tetragonal Rb2TeBr6 (I4/m) by r2SCAN+rVV10 => distance to the next valence band 0.52 eV
Ima2 dicalcium aluminate (110) with an I4/mmm zirconium dihydride (112) overlayer by r2SCAN+rVV10 (remark: this method failed a lab check: work of separation) => work of separation 1.83 J/m²